H4Rb2Zn (Pnma); r2SCAN; vibrational entropy (50 K) 32.9 J/(mol K); vibrational entropy (100 K) 74.9 J/(mol K); vibrational entropy (200 K) 132.3 J/(mol K); vibrational entropy (298 K) 173.6 J/(mol K); vibrational entropy (600 K) 263.2 J/(mol K); vibrational entropy (1000 K) 340.9 J/(mol K)
MgS2Zn (I-42d); r2SCAN; vibrational entropy (50 K) 9.6 J/(mol K); vibrational entropy (100 K) 32.0 J/(mol K); vibrational entropy (200 K) 75.6 J/(mol K); vibrational entropy (298 K) 109.2 J/(mol K); vibrational entropy (600 K) 174.4 J/(mol K); vibrational entropy (1000 K) 224.4 J/(mol K)
AlIn7Sb8 (F-43m); r2SCAN+rVV10; vibrational entropy (50 K) 130 J/(mol K); vibrational entropy (100 K) 293 J/(mol K); vibrational entropy (200 K) 526 J/(mol K); vibrational entropy (298 K) 677 J/(mol K); vibrational entropy (600 K) 950 J/(mol K); vibrational entropy (1000 K) 1152 J/(mol K)
AgMgF3 (Pnma); r2SCAN; vibrational entropy (50 K) 15.5 J/(mol K); vibrational entropy (100 K) 45.0 J/(mol K); vibrational entropy (200 K) 98.0 J/(mol K); vibrational entropy (298 K) 138.0 J/(mol K); vibrational entropy (600 K) 218.5 J/(mol K); vibrational entropy (1000 K) 281.0 J/(mol K)
Zn2NiV3O8 (C2); r2SCAN+U; vibrational entropy (50 K) 10 J/(mol K); vibrational entropy (100 K) 50 J/(mol K); vibrational entropy (200 K) 153 J/(mol K); vibrational entropy (298 K) 246 J/(mol K); vibrational entropy (600 K) 456 J/(mol K); vibrational entropy (1000 K) 626 J/(mol K)
ZnAlF5·2H2O (Imma); r2SCAN; vibrational entropy (50 K) 16 J/(mol K); vibrational entropy (100 K) 55 J/(mol K); vibrational entropy (200 K) 143 J/(mol K); vibrational entropy (298 K) 220 J/(mol K); vibrational entropy (600 K) 387 J/(mol K); vibrational entropy (1000 K) 526 J/(mol K)
Ge2LaPt (Cmcm); r2SCAN; vibrational entropy (50 K) 20.8 J/(mol K); vibrational entropy (100 K) 60.8 J/(mol K); vibrational entropy (200 K) 118.8 J/(mol K); vibrational entropy (298 K) 156.4 J/(mol K); vibrational entropy (600 K) 224.8 J/(mol K); vibrational entropy (1000 K) 275.2 J/(mol K)
Ag2GeMn2S6 (C2/m); r2SCAN; vibrational entropy (50 K) 55 J/(mol K); vibrational entropy (100 K) 133 J/(mol K); vibrational entropy (200 K) 267 J/(mol K); vibrational entropy (298 K) 364 J/(mol K); vibrational entropy (600 K) 547 J/(mol K); vibrational entropy (1000 K) 685 J/(mol K)
MgZn7O8 (Cm); r2SCAN; vibrational entropy (50 K) 24 J/(mol K); vibrational entropy (100 K) 91 J/(mol K); vibrational entropy (200 K) 224 J/(mol K); vibrational entropy (298 K) 338 J/(mol K); vibrational entropy (600 K) 582 J/(mol K); vibrational entropy (1000 K) 778 J/(mol K)
CoGaMnTa (F-43m); r2SCAN; vibrational entropy (50 K) 4.8 J/(mol K); vibrational entropy (100 K) 26.4 J/(mol K); vibrational entropy (200 K) 73.6 J/(mol K); vibrational entropy (298 K) 108.0 J/(mol K); vibrational entropy (600 K) 174.4 J/(mol K); vibrational entropy (1000 K) 224.8 J/(mol K)
B4Rh4Sm (P42/nmc); r2SCAN; vibrational entropy (50 K) 17.1 J/(mol K); vibrational entropy (100 K) 63.9 J/(mol K); vibrational entropy (200 K) 151.2 J/(mol K); vibrational entropy (298 K) 220.5 J/(mol K); vibrational entropy (600 K) 361.8 J/(mol K); vibrational entropy (1000 K) 472.5 J/(mol K)
Hf2CP (P63/mmc); r2SCAN; vibrational entropy (50 K) 7.2 J/(mol K); vibrational entropy (100 K) 27.6 J/(mol K); vibrational entropy (200 K) 67.2 J/(mol K); vibrational entropy (298 K) 98.4 J/(mol K); vibrational entropy (600 K) 161.6 J/(mol K); vibrational entropy (1000 K) 211.2 J/(mol K)
L21 GaNi2Ta; r2SCAN; vibrational entropy (50 K) 16.0 J/(mol K); vibrational entropy (100 K) 51.6 J/(mol K); vibrational entropy (200 K) 108.0 J/(mol K); vibrational entropy (298 K) 144.8 J/(mol K); vibrational entropy (600 K) 213.2 J/(mol K); vibrational entropy (1000 K) 263.6 J/(mol K)
CaSe3Sr2 (Immm); r2SCAN+rVV10; vibrational entropy (50 K) 25.8 J/(mol K); vibrational entropy (100 K) 85.2 J/(mol K); vibrational entropy (200 K) 173.4 J/(mol K); vibrational entropy (298 K) 230.4 J/(mol K); vibrational entropy (600 K) 333.0 J/(mol K); vibrational entropy (1000 K) 409.2 J/(mol K)
CsH5O12P3Re (P-1); r2SCAN; vibrational entropy (50 K) 53 J/(mol K); vibrational entropy (100 K) 125 J/(mol K); vibrational entropy (200 K) 251 J/(mol K); vibrational entropy (298 K) 356 J/(mol K); vibrational entropy (600 K) 614 J/(mol K); vibrational entropy (1000 K) 845 J/(mol K)
CrKP2S7 (C2); r2SCAN; vibrational entropy (50 K) 43 J/(mol K); vibrational entropy (100 K) 110 J/(mol K); vibrational entropy (200 K) 227 J/(mol K); vibrational entropy (298 K) 314 J/(mol K); vibrational entropy (600 K) 490 J/(mol K); vibrational entropy (1000 K) 625 J/(mol K)
TeS (P212121); r2SCAN+rVV10; vibrational entropy (50 K) 18.4 J/(mol K); vibrational entropy (100 K) 37.4 J/(mol K); vibrational entropy (200 K) 64.4 J/(mol K); vibrational entropy (298 K) 82.6 J/(mol K); vibrational entropy (600 K) 116.2 J/(mol K); vibrational entropy (1000 K) 141.4 J/(mol K)
BaMo2O2(P2O7)2 (P21/c); r2SCAN+U; vibrational entropy (50 K) 39 J/(mol K); vibrational entropy (100 K) 120 J/(mol K); vibrational entropy (200 K) 276 J/(mol K); vibrational entropy (298 K) 409 J/(mol K); vibrational entropy (600 K) 715 J/(mol K); vibrational entropy (1000 K) 980 J/(mol K)
FeGaNbRu (F-43m); r2SCAN; vibrational entropy (50 K) 4.4 J/(mol K); vibrational entropy (100 K) 26.8 J/(mol K); vibrational entropy (200 K) 75.6 J/(mol K); vibrational entropy (298 K) 110.8 J/(mol K); vibrational entropy (600 K) 177.6 J/(mol K); vibrational entropy (1000 K) 228.0 J/(mol K)
betaII-lithium iron orthosilicate (Li2FeSiO4); r2SCAN+U; vibrational entropy (50 K) 4.8 J/(mol K); vibrational entropy (100 K) 23.2 J/(mol K); vibrational entropy (200 K) 71.2 J/(mol K); vibrational entropy (298 K) 118.4 J/(mol K); vibrational entropy (600 K) 229.6 J/(mol K); vibrational entropy (1000 K) 324.8 J/(mol K)
Co2FeO4 (Imma); r2SCAN+U; vibrational entropy (50 K) 3.5 J/(mol K); vibrational entropy (100 K) 20.3 J/(mol K); vibrational entropy (200 K) 67.2 J/(mol K); vibrational entropy (298 K) 112.7 J/(mol K); vibrational entropy (600 K) 216.3 J/(mol K); vibrational entropy (1000 K) 301.0 J/(mol K) [experiment: Co2FeO4 (Fd-3m): standard entropy 30 cal/(mol K) (298 K)]
monoclinic 6H-perovskite Ba3CaIr2O9; r2SCAN; vibrational entropy (50 K) 45 J/(mol K); vibrational entropy (100 K) 129 J/(mol K); vibrational entropy (200 K) 274 J/(mol K); vibrational entropy (298 K) 388 J/(mol K); vibrational entropy (600 K) 622 J/(mol K); vibrational entropy (1000 K) 807 J/(mol K)
MgIn2TiO6 (R3); r2SCAN; vibrational entropy (50 K) 9 J/(mol K); vibrational entropy (100 K) 39 J/(mol K); vibrational entropy (200 K) 114 J/(mol K); vibrational entropy (298 K) 182 J/(mol K); vibrational entropy (600 K) 332 J/(mol K); vibrational entropy (1000 K) 454 J/(mol K)
Cd4OF6 (P42/nmc); r2SCAN; vibrational entropy (50 K) 28 J/(mol K); vibrational entropy (100 K) 94 J/(mol K); vibrational entropy (200 K) 217 J/(mol K); vibrational entropy (298 K) 308 J/(mol K); vibrational entropy (600 K) 487 J/(mol K); vibrational entropy (1000 K) 625 J/(mol K)